r2SCAN+rVV10 predicts that monoclinic PuLi₂Cs₂Te₄ (space group #12) has an energy above the ground-state hull of 6 meV/atom, a cohesive energy per atom of 3.34 eV atom⁻¹, a density ρ of 5.40 g/cm³ and an E_form (SOC) of -1.283 eV atom⁻¹.
r2SCAN+U gives tetragonal Ce₂O₂IBr (space group #99) an energy above the ground-state hull of 5 meV/atom and a density ρ of 5.80 g/cm³.